* Ca3Np2PuN6 [C2/m]: r2SCAN sizes of spin moments (with spin-orbit coupling, Np) 2.42 μB, sizes of spin moments (with spin-orbit coupling, Pu) 3.71 μB, sizes of spin moments (with spin-orbit coupling, N) 0.14 μB, net spin moment (with spin-orbit coupling) 9.58 μB per formula unit
* tetragonal Ca$_2$Rh$_4$CuSb$_3$ [P-4m2, no. 115]: r2SCAN states at the Fermi level per eV per atom of its element (Ca 3d) 0.35, states at the Fermi level per eV per atom of its element (Rh 4d) 0.61, states at the Fermi level per eV per atom of its element (Cu 3d) 0.19, states at the Fermi level per eV per atom of its element (Sb 5s) 0.038, states at the Fermi level per eV per atom of its element (Sb 5p) 0.53
* monoclinic Ru$_4$NiAl$_5$ [C2/m, no. 12], -3% uniaxial deformation along [010]: r2SCAN density of states within about 0.2 eV of the Fermi level 0.441 states/eV per atom, energy relative to the unstrained cell 11.87 meV/atom, uniaxial stress, positive in tension -9.755 GPa
* LaMg$_2$(100) (Fd-3m) contact on NaF(100) (Fm-3m): r²SCAN+rVV10 with HSE06 band edges (remark: this method failed a lab check: a barrier's change between two metals on one substrate) electron barrier 1.88 eV, hole barrier 6.96 eV
* tetragonal BaRh$_4$Si$_4$ [I4/m, no. 87]: r2SCAN unscreened plasma energy of free electrons 3.34 eV, least unscreened plasma energy over polarisations 2.72 eV, lowest plasmon 13.80 eV, plasmonic quality −ε1/ε2 at 633 nm 0.09, sunlight absorbed by an opaque piece 45 %, daylight through a 10 nm film 30 %
* orthorhombic BaAgScSe$_2$S [Cmcm, no. 63]: r2SCAN shear modulus 30.7 GPa, Young's modulus 77.5 GPa, Poisson ratio 0.26, density 5.42 g/cm³, hydrostatic bulk modulus 54.2 GPa, universal anisotropy index 0.08
* cubic TiFeIrAl [F-43m, no. 216], missing Fe atom (v$_{\mathrm{Fe}}$), optimal growth conditions for forming the defect: r²SCAN with HSE06 band edges (remark: further charges may be stable) formation energy with Fermi level at valence band top (charge -2) 1.55 eV
* trigonal HfPt$_3$Se$_6$Te$_2$ [P3m1, no. 156]: HISS density of states within about 0.4 eV of the Fermi level 0.129 states/eV per atom
* amorphous gallium-oxygen (40 at.% Ga and 60 at.% O), Ga-site Sn (Sn$_{\mathrm{Ga}}$): HSE06 (remark: this method failed its lab check; a learned potential made the glass; often metastable) standard deviation over sites of the transition level above valence band (+1/0) 0.32 eV
* monoclinic Zn$_2$Al$_2$S$_5$ [P2$_1$, no. 4], temperature: 300 K: r2SCAN cubic forces at classical thermal displacements percent of harmonic 18, four phonon percent of heat carrying phonons scattering 7, tunnelling percent of conductivity 1
* orthorhombic K$_2$CuTaSe$_4$ [Fddd, no. 70]: r²SCAN+rVV10 hole mass (along a) 0.91 m_e, hole mass (along b) 2.5 m_e, hole mass (along c) 11 m_e
* trigonal TiWS$_2$Se$_2$ [P-3m1, no. 164]: rVV10 lowest optical phonon at the zone centre (negative if imaginary) 14.18 cm⁻¹
* monoclinic Fe$_2$Ni$_2$Pd$_3$ [C2/m, no. 12]: r²SCAN + spin-orbit coupling orbital moments (spins along b, Ni) 0.056 μB
* tetragonal Cu$_4$NiS$_4$ [I-42m, no. 121]: r2SCAN bulk modulus 85 GPa
* orthorhombic SiS2 [Ibam], interstitial H, in the growth that favours it most: r²SCAN+rVV10 with HSE06 band edges formation energy with Fermi level at valence band top (charge +1) 0.14 eV, formation energy with Fermi level at valence band top (charge 0) 2.78 eV, formation energy with Fermi level at valence band top (charge -1) 4.55 eV
* rhombohedral InGeTe$_3$ [R-3, no. 148], H interstitial defect (H$_{\mathrm{i}}$), optimal growth conditions for forming the defect: r²SCAN+rVV10 with HSE06 band edges formation energy with Fermi level in mid gap 1.38 eV
* Rh2O3(II)-type In$_2$O$_3$, missing In atom (v$_{\mathrm{In}}$), optimal growth conditions for forming the defect: r²SCAN with HSE06 band edges (remark: further charges may be stable) formation energy with Fermi level in mid gap 5.22 eV
* Mg2CdTe3 [Cc], Te on Cd's site, in the growth that favours it most: r²SCAN+rVV10 with HSE06 band edges formation energy with Fermi level at valence band top (charge +2) 0.65 eV, formation energy with Fermi level at valence band top (charge +1) 0.95 eV, formation energy with Fermi level at valence band top (charge 0) 1.73 eV, formation energy with Fermi level at valence band top (charge -1) 3.54 eV, formation energy with Fermi level at valence band top (charge -2) 5.40 eV
* Zr$_{0.8}$Al$_{0.2}$O$_{1.9}$ on top of 4H-SiC: r²SCAN with hybrid band edges (remark: a learned potential made the glass; this method failed a lab check: barrier for electrons) electron barrier 0.534 eV
* CaMn2O4 [Pbcm]: r²SCANh spin moment of Mn 3.25 μB [experiment: ordered moment = 3.6 μB (orthorhombic, for Mn, 4.2 K)]
* tetragonal Ga$_2$GeSe [I-42d, no. 122], pressurized to 4 GPa: LDA lowest optical phonon at the zone centre (negative if imaginary) 55.93 cm⁻¹
* orthorhombic Cu$_2$MnCr$_3$S$_8$ [Pmna, no. 53]: r2SCAN elastic constant (C44) 43.0 GPa, elastic constant (C55) 43.2 GPa, elastic constant (C66) 39.0 GPa
* trigonal Sr$_3$Ga$_3$SbSi$_2$O$_{14}$ [P321, no. 150], O-site N (N$_{\mathrm{O}}$), 6g (0.09, 0.22, 0.77), in the defect's most favourable growth limit: r²SCAN with HSE06 band edges formation energy with Fermi level at valence band top (charge +2) 0.02 eV, formation energy with Fermi level at valence band top (charge 0) 3.12 eV, formation energy with Fermi level at valence band top (charge -1) 5.82 eV
* hexagonal LaCuTe [P-6m2, no. 187]: AM05+SOC formation energy -0.79 eV/atom